Simulation summary

When the Au-Ag compound AuAg in R-3m is calculated with DFT-r2SCAN, the cell volume (hexagonal axes) is 104.5 Å³ and the number of atoms in the cell is 6.
When the potassium platinum oxide K2PtO2 in Immm is calculated with DFT-r2SCAN, the unit cell volume (Z = 2) is 164.1 Å³.
When the Th-Cu-Sn compound ThCu2Sn2 in P4/nmm is calculated with DFT-PBEsol, the volume of the unit cell is 202.4 Å³ and the number of formula units Z is 2.
When Ba4TiCr3O12 in Cmmm is calculated with PBE+U, the unit cell volume (Z = 2) is 508.8 Å³.
When SrCaCoMoO6 in I-4 is calculated with DFT-r2SCAN, the unit cell volume is 237.1 Å³ and the number of atoms in the cell is 20.
We ran DFT-PBEsol on Pd5In in R32 and found that its unit-cell volume (hexagonal axes, Z = 3) is 274.9 Å³ and its volume per atom is 15.27 Å³.
When the barium silver bismuth antimonide Ba2Ag4Bi3Sb in P-4m2 is calculated with r²SCAN+rVV10, the unit cell volume is 283.2 Å³ and the number of atoms in the cell is 10.
When La2FeVS6 in Fm-3m is calculated with MACE-MPA-0 (machine-learned potential), the unit cell volume is 814.3 Å³ and the number of atoms in the cell is 40.
We ran PET-OMat-S (machine-learned potential) on InGaNSb in P3m1 and found that its unit cell volume is 89.61 Å³ and its number of formula units Z is 1.
We ran DFT-r2SCAN on BaCa2MgSi2O8 in P-3 and found that its unit cell volume is 173.0 Å³ and its number of atoms in the cell is 14.
We ran optB88-vdW on the potassium indium gallium sulfide K2InGaS4 in I-4 and found that its conventional cell volume is 434.3 Å³ and its number of formula units Z is 2.
When PbCl2-type barium iodide is calculated with PET-OMAD-S+D3(BJ) (machine-learned potential), the volume of the unit cell (Z = 4) is 458.1 Å³.
When the indium copper gallium oxide InCuGa2O4 in P-6m2 is calculated with DFT-PBE, the volume of the conventional unit cell is 98.33 Å³ and the number of formula units Z is 1.
We ran r²SCAN+D3(BJ) on demicheleite-(Br) (bismuth sulfobromide) and found that its unit-cell volume (Z = 4) is 329.5 Å³.
We ran DFT-r2SCAN on CsSiBS4 in I-4 and found that its volume of the conventional unit cell (Z = 2) is 371.7 Å³.
When ordered Cs1.5Rb0.5TlCl5 in Pmm2 is calculated with DFT-r2SCAN, the volume of the conventional unit cell is 580.6 Å³ and the number of atoms in the cell is 16.
We ran DFT-r2SCAN on zinc sulfate in F-43m and found that its cell volume is 471.8 Å³ and its number of formula units Z is 4.
When the W-Cu-Al compound W2CuAl5 in P4/mmm is calculated with DFT-r2SCAN, the cell volume V is 115.8 Å³ and the number of formula units Z is 1.
We ran DFT (LDA) on ordered Mg0.5Zn0.375Cd0.125Te in C2 and found that its cell volume V is 989.6 Å³ and its number of atoms in the cell is 32.
When the Ir-Ni-Ga compound Ir6NiGa5 in Immm is calculated with DFT-r2SCAN (remark: doubtful), the volume of the conventional unit cell is 326.5 Å³ and the number of atoms in the cell is 24.
When CoFe in Pnma is calculated with DFT-r2SCAN, the cell volume V (Z = 4) is 92.16 Å³.
We ran DFT (LDA) on NaLiCu2O4 in P-1 and found that its cell volume is 79.09 Å³ and its number of atoms in the cell is 8.
When SnGe7 in P-4m2 is calculated with DFT-r2SCAN, the volume of the conventional unit cell (8 atoms) is 194.2 Å³.
We ran r²SCAN+U+rVV10 on the lithium tungsten oxide Li7W5O16 in Cm and found that its cell volume is 589.7 Å³ and its number of formula units Z is 2.